Simulation summary

Crystal  Space group  Theory  Volume of the conventional unit cell [Å³]  Number of atoms in the cell
Ga1 Mo1 O4  I4₁md  DFT-PBEsol  253.4  24